Calculated properties

compound & space group & functional & net spin magnetisation including spin-orbit coupling [μB per formula unit] \\
\hline
Ta$_{5}$Fe$_{4}$Ru intermetallic & P4/mmm & DFT (r2SCAN) & 4.66 \\
Bi1 C2 Zr4 & R$\bar{3}$m & DFT (r2SCAN) & 0.42 \\
Ba4RhAuCl2 & P2/m & r²SCAN+rVV10 & 0.55 \\
TaMn4Ni15 & P4/mmm & DFT (r2SCAN) & 22.04 \\
La$_{2}$RuSn$_{2}$ intermetallic & C2/m & DFT (r2SCAN) & 0.42 \\